Computed values

Ba1 Mn1 O8 P2 [C2/m] (600 K) was studied in r2SCAN+U, where its cubic forces at classical thermal displacements percent of harmonic equals 19, its four phonon percent of heat carrying phonons scattering equals 25 and its tunnelling percent of conductivity equals 26. Br6 Ge1 Li1 Na1 Pb1 [R3] was studied in rSCAN, where its hole mass (harmonic mean over directions) equals 0.872 m_e.